Computed values

[r2SCAN+rVV10 shifted to the HSE06 gap] Rb2TcIBr5 [I4mm]: calculated absorption onset relative to the band gap = 0.22 eV, optical absorption edge at 10 μm⁻¹ (direct transitions only) = 2.71 eV, direct absorption coefficient at 589 nm = 0.00 per μm, theoretical maximum power conversion efficiency of a 0.5 μm thick solar cell from direct absorption = 11.1 %
[r2SCAN] cubic yttrium oxide [No. 206], Ge–N complex (GeY–NO) (remark: some electrons of Ge_Y–N_O(-3) may be the host's own): (2−/3−) charge transition level above the VBM = 4.64 eV
[MS2] scheelite-type barium tungstate: average volume per atom = 16.8 Å3/atom
[rev-vdW-DF2] ReW₂S₂Se₄ [No. 156]: average volume per atom = 20.5 Å3/atom
[r2SCAN] B₄TeO₈ [No. 15], T/K = 300: phonon thermal conductivity = 9.7 W m⁻¹ K⁻¹, κ_L (isotopically pure) = 9.9 W m⁻¹ K⁻¹, phonon thermal conductivity κ_ph in grains of size 100 nm = 6.3 W m⁻¹ K⁻¹, lattice thermal diffusivity = 3.9 mm²/s, volumetric specific heat at constant volume = 2.49 MJ/(m³ K), anharmonic phonon line width in % of frequency (heat-capacity-weighted average) = 1.0
[r2SCAN+rVV10] Ti₃Se₄ (101̄0) grown on As₂Te₃ (001) (remark: this method failed a lab check: work of separation): work of separation = 0.990 J/m^2
[TM] VWO₄ [No. 31]: magnetic moment = 0.25 μB/atom
[the RPA on formation and cohesion (on r2SCAN's orbitals)] CaMgNi₄ [No. 216]: RPA atomization energy per atom = 3.49 eV per atom, RPA formation energy = -0.166 eV per atom
[r2SCAN] CsSmO₂ [No. 194]: mean Bader basin volume V_Bader of Cs = 29.6 Å³, mean Bader basin volume V_Bader of Sm = 16.2 Å³, mean Bader basin volume V_Bader of O = 16.2 Å³
[r2SCAN+rVV10] FeCo (110) grown on AgSbF₆ (110): shortest distance across the interface = 1.92 Å, dipole potential step across the interface = -1.49 eV
[SCAN+rVV10] (100)-oriented Ni₃Ge surface [No. 139], 7.2 Å thick: electron work function = 4.94 eV
[r2SCAN+rVV10 shifted to the HSE06 gap] Rb₂NaGaI₄ [No. 10]: optical absorption edge at 1 μm⁻¹ (direct transitions only) = 3.90 eV, calculated absorption onset relative to the band gap = 0.15 eV, optical absorption edge at 10 μm⁻¹ (direct transitions only) = 4.24 eV, direct absorption coefficient at 589 nm = 0.00 per μm, theoretical maximum power conversion efficiency of a 0.5 μm thick solar cell from direct absorption = 0.1 %